Simulation summary

Calculations on Cu1 K3 Mo2 O8 [P2_1/c] (element: O) with r²SCAN yield an average screening-induced shift of the oxygen 1s level of 1.38 eV.
Calculations on K3NaW2O8 [P-3m1] (element: O) with r²SCAN yield an average screening-induced shift of the oxygen 1s level of 1.97 eV.
Calculations on N1 O7 Sb1 Te1 [C2] (element: O) with r²SCAN yield an average screening-induced shift of the oxygen 1s level of 1.62 eV.